Simulation summary

* Zr3PtS3Se5 (space group P3m1, trigonal): r²SCAN (remark: doubtful: it includes the strain energy of another functional's geometry) formation enthalpy -1.35 eV atom⁻¹
* NaScPaSe4 (space group Imma, orthorhombic): r2SCAN+rVV10 formation enthalpy -1.68 eV atom⁻¹
* Mn5SiC (space group Cmcm, orthorhombic): r²SCAN formation enthalpy -0.18 eV atom⁻¹
* BaNi2In2 (space group P4/nmm, tetragonal): r²SCAN formation enthalpy -0.20 eV atom⁻¹
* Hf2NiAsP (space group P6_3/mmc, hexagonal): r²SCAN formation enthalpy -1.15 eV atom⁻¹
* Co3NiSn2 (space group P-3, trigonal): r²SCAN formation enthalpy -0.03 eV atom⁻¹
* SbBr4 (space group Cmmm, orthorhombic): r2SCAN+rVV10 formation enthalpy -0.48 eV atom⁻¹
* NdSBr (space group P2_1/c, monoclinic): r2SCAN+rVV10 formation enthalpy -2.33 eV atom⁻¹
* AmSb5O12 (space group R-3m, rhombohedral): r²SCAN formation enthalpy -1.77 eV atom⁻¹
* AlGeTe3 (space group Cmc21): r2SCAN+rVV10 formation enthalpy -0.22 eV atom⁻¹
* Zr3SeS2 (space group R32): r2SCAN+D3(BJ)-ATM formation enthalpy -1.83 eV atom⁻¹
* DyY2Ni (space group Pnma): r²SCAN formation enthalpy -0.22 eV atom⁻¹